First-principles data

compound & symmetry & system & functional & remark & result \\
\hline
Li$_3$BiS$_3$(0001) slab & R-3, No. 148 & - & r²SCAN & - & surface energy 0.25 J m-2 \\
1T-TaS$_2$ & - & - & OFR2 & doubtful: it includes the strain energy of another functional's geometry & total energy with respect to the P-6m2 structure 23.03 meV per atom \\
KPuBr$_6$ & R-3, No. 148 & - & r²SCAN+rVV10 shifted to the HSE06 gap & - & refractive index perpendicular to the c axis at 589 nm 2.09; real part of the refractive index for E ∥ c at 589 nm 1.81 \\
CsNaPuF$_6$ & P-31c, No. 163 & - & r²SCAN+U & - & volume magnetization μ$_{0M}$ 0.23 T \\
Lu$_7$YInAl$_7$O$_{24}$ & P-1, No. 2 & - & PBE0 & - & heat of formation -3.33 eV per atom \\
Cs$_3$NaNp$_2$O$_9$ & P-3m1, No. 164 & - & r²SCAN shifted to the HSE06 gap & - & long-wavelength refractive index 2.08; high-frequency dielectric constant ε$_∞$ 4.34; real refractive index (589 nm) 2.18; static electronic birefringence 0.001; birefringence at 589 nm 0.003; Abbe number 13 \\
NiPt$_3$ & Pmm2, No. 25 & - & r²SCAN+SOC & - & magnetic anisotropy energy density 2.02 MJ/m³; E$_{MAE}$ 0.73 meV per magnetic atom; magnetocrystalline anisotropy field μ₀H_A 14 T; magnetic hardness parameter κ 4.28; theoretical maximum energy product 28 kJ/m³; magnetization due to electron spin 0.37 T \\
GdNiSn & Pnma, No. 62 & - & r²SCAN & - & maximum ρλ over the transport axes 36.2 ×10⁻¹⁶ Ω m² \\
SnSbBS$_4$(100) slab & P2$_1$, No. 4 & top layer half a plane of S, then B & r²SCAN+rVV10 & - & azimuthally averaged tensile surface stress -0.1 N/m \\
Nb$_2$PtS$_6$ & C2/m, No. 12 & - & r²SCAN+rVV10 & - & optical absorption per unit volume of a small spherical particle in water between 400 and 700 nm 6.9 μm²/μm³; optical absorption per unit volume of a small spherical particle in water between 700 and 1350 nm 4.6 μm²/μm³ \\
Ca$_3$ZnCoO$_6$ & C2/c, No. 15 & - & r²SCAN+U & - & m*$_{DOS}$ (electrons) 9.1 m0; N$_c$ at 300 K 6.9e+20 cm⁻³; energy distance to the next-lowest conduction band with the same spin orientation 0.43 eV; effective mass of a hole (m*$_h$) 3.4 m0; density of states effective mass of holes 6.5 m0; N$_V$ (300 K) 4.1e+20 cm⁻³ \\
AgHg2GaSe4 & I-42m & - & r²SCAN+rVV10 & - & R(450 nm) 26 %; R(550 nm) 34 %; R(633 nm) 31 %; R(650 nm) 31 % \\
Mg$_3$NiAu$_2$ & P4/mmm, No. 123 & - & HSE & doubtful: it includes the strain energy of another functional's geometry & heat of formation -0.44 eV per atom \\
RbTaTe$_3$ & P6$_3$/mmc, No. 194 & - & r²SCAN+rVV10 & - & CIELAB lightness L* 61; redness (a*) 13; CIELAB yellow-blue coordinate b* 12; C* (CIELAB color) 18 \\
fcc Cu(100)/monoclinic As$_2$Te$_3$(001) Schottky contact & - & - & r²SCAN+rVV10 with HSE06 band edges & this method failed a lab check: a barrier's change between two metals on one substrate & electron barrier height -0.0167 eV; hole barrier height 0.682 eV \\
orthorhombic SrPbO$_3$ & - & - & r²SCAN & - & m*$_{DOS}$ (electrons) 0.60 m0; N$_c$ at 300 K 1.2e+19 cm⁻³; energy offset of the second conduction band from the first 1.96 eV; effective mass of a hole (m*$_h$) 1.2 m0; density of states effective mass of holes 3.0 m0; N$_V$ (300 K) 1.3e+20 cm⁻³ \\
Ca$_2$InBi$_6$ & C2/m, No. 12 & - & r²SCAN+rVV10 & metallic, and in good metals electrons carry most of the heat & Pugh ratio (K/G) 2.49; v$_l$ 2.52 km/s; transverse acoustic velocity 1.29 km/s; average speed of sound 1.45 km/s; θ$_{Debye}$ 137 K; minimum lattice thermal conductivity 0.29 W m⁻¹ K⁻¹ \\
La4Si2O7Se3 & I41/amd & N on Se's site, site 4b at 0 0.25 0.38 & r²SCAN with HSE06 band edges & further charges may be stable & emission linewidth at 300 K for electron capture by the 0 charge state 0.50 eV \\
CoBe$_4$ & I4/m, No. 87 & - & r²SCAN & - & bulk modulus B 156 GPa \\
HgGeSb2 & I-42d & - & TPSS & doubtful: it includes the strain energy of another functional's geometry & heat of formation 0.12 eV per atom \\
hexagonal NbSi$_2$(0001)/zinc-blende ZnTe(110) Schottky contact & - & - & r²SCAN+rVV10 with HSE06 band edges & this method failed a lab check: a barrier's change between two metals on one substrate & electron barrier height 1.15 eV; hole barrier height 0.88 eV \\
OsGa$_{15}$Bi$_8$P$_8$ & C2, No. 5 & - & r²SCAN+rVV10 & - & cell volume per atom 24.9 Å³ per atom \\
Sr$_2$Pd$_4$InSn$_3$ & P-4m2, No. 115 & - & r²SCAN & - & cell volume per atom 23.3 Å³ per atom \\
Tl$_2$CuAgS$_2$ & P-4m2, No. 115 & - & rVV10 & doubtful: the cell and its end members may not have kept one structure & energy relative to the composition-weighted average of TlCuS and TlAgS in their P4/nmm forms 43.36 meV per atom \\
RuRhGaGe & F-43m & - & r²SCAN & metallic, and in good metals electrons carry most of the heat & Wiedemann–Franz estimate of κ$_e$ at T = 300 K 37 W m⁻¹ K⁻¹; Pugh ratio (K/G) 3.13; v$_l$ 5.43 km/s; transverse acoustic velocity 2.57 km/s; average speed of sound 2.89 km/s; θ$_{Debye}$ 361 K; minimum lattice thermal conductivity 1.0 W m⁻¹ K⁻¹ \\
CsBiCuF$_6$ & P1, No. 1 & - & r²SCAN+U & - & Cu spin moment magnitude (with SOC) 0.79 Bohr magnetons; net spin magnetisation including spin-orbit coupling 1.00 μB per formula unit \\
HgAu$_3$I$_3$ & C2/m, No. 12 & - & r²SCAN+rVV10 & - & cell volume per atom 31.5 Å³ per atom \\
CaZnSn & P6$_3$mc, No. 186 & - & r²SCAN & - & α$_a$ (300 K) 9.9 ppm/°C; thermal expansion coefficient along the b axis at 300 K 9.9 ppm/°C; axial thermal expansivity α$_c$ at 300 K 38.0 ppm/°C \\
Ni$_{0.492}$Pd$_{0.508}$ & Fm-3m, No. 225 & random-alloy phase & r²SCAN & - & heat of formation 0.03 eV per atom \\
NiPtGa & Pnma, No. 62 & - & r²SCAN & - & C44 73.1 GPa; C55 26.1 GPa; C66 57.9 GPa \\
CuZnSnO$_4$ & Imma, No. 74 & for T = 600 K & r²SCAN & - & phonon frequency at 50% of cumulative κ$_{lat}$ (grain size 100 nm) 80 1/cm; phonon frequency at 90% of cumulative κ$_{lat}$ (grain size 100 nm) 250 1/cm \\
BaSb2Xe5F22 & Fmmm & - & r²SCAN & without LO-TO splitting & highest-frequency Γ mode without LO–TO splitting 652 1/cm \\